Computed values

When BaAlAs2O8 in P-3m1 is calculated with MACE-MPA-0 (machine-learned potential), the volume of the conventional unit cell is 188.6 Å³ and the number of formula units Z is 1.
When CsPd(SO₄)₂ in #2 is calculated with r2SCAN, the unit-cell volume is 189.7 Å³ and the number of atoms in the cell is 12.
When VOCl₂Br in #12 is calculated with HSE06+D3(BJ), the cell volume V is 415.7 Å³, the number of atoms in the cell is 20 and the volume per atom is 20.78 Å³.
We ran LAK on SrMgO2 in P3121 and found that its unit cell volume (12 atoms) is 186.3 Å³.
When Ga₃B₃N₅As in #156 is calculated with PBE+D3(BJ), the cell volume (Z = 1) is 119.4 Å³ and the volume per atom is 9.953 Å³.
When NiPdBi₂ in #164 is calculated with r2SCAN, the unit cell volume is 83.76 Å³ and the number of atoms in the cell is 4.
We ran PBEsol on CaBiSe2Br in C2/m and found that its cell volume (20 atoms) is 589.0 Å³ and its volume per atom is 29.45 Å³.
We ran PBEsol on Ir3Ge in I4/mcm and found that its unit cell volume is 226.5 Å³ and its number of formula units Z is 4.
We ran r2SCAN+rVV10 on Zn₅Se₄S in #156 and found that its volume of the unit cell is 436.4 Å³ and its number of formula units Z is 2.
We ran r2SCAN on Sc₂TiN₂ in #11 and found that its volume of the conventional unit cell is 130.4 Å³ and its number of formula units Z is 2.
When MgCd2ZnSO3 in Pm is calculated with HSE06, the conventional cell volume is 126.5 Å³ and the number of atoms in the cell is 8.
We ran r2SCAN on VSbO₄ in #109 and found that its volume of the unit cell is 264.0 Å³ and its number of formula units Z is 4.
When Sc2GeS5 in Pmm2 is calculated with r2SCAN+rVV10, the unit cell volume is 341.9 Å³ and the number of atoms in the cell is 16.
When NaLaCu₂As₂ in #164 is calculated with r2SCAN, the unit cell volume (6 atoms) is 123.3 Å³.
When HfSiO4 in P-3m1 is calculated with PBE, the volume of the unit cell (Z = 2) is 276.7 Å³ and the volume per atom is 23.06 Å³.
When Hf4Zr4C4N in C2/m is calculated with PBEsol, the cell volume V is 391.0 Å³ and the number of formula units Z is 2.
When Ta₄ZnGaC₂ in #187 is calculated with PBEsol, the unit cell volume is 112.5 Å³ and the number of formula units Z is 1.
When CsCdClBr₂ in #11 is calculated with MACE-MPA-0 (machine-learned potential), the unit cell volume (Z = 2) is 380.7 Å³ and the volume per atom is 38.07 Å³.
We ran Stillinger-Weber (force field) on Cd₃Hg₃S₂Te₄ in #6 and found that its unit cell volume is 367.4 Å³ and its number of formula units Z is 1.
When ErPt₂ in #227 is calculated with SCAN, the volume of the conventional unit cell is 426.2 Å³ and the number of atoms in the cell is 24.
When π-LuBO₃ is calculated with r2SCAN, the cell volume V is 630.6 Å³ and the number of atoms in the cell is 60.
We ran r2SCAN+rVV10 on FrTlCl3 in Fm-3m and found that its volume of the unit cell is 1362 Å³, its number of atoms in the cell is 40 and its volume per atom is 34.05 Å³.
When Ta₂NbRe₂ in #139 is calculated with r2SCAN, the cell volume (10 atoms) is 165.4 Å³.
When Tm₇P₃S₆ in #162 is calculated with r2SCAN, the cell volume V is 375.5 Å³, the number of atoms in the cell is 16 and the volume per atom is 23.47 Å³.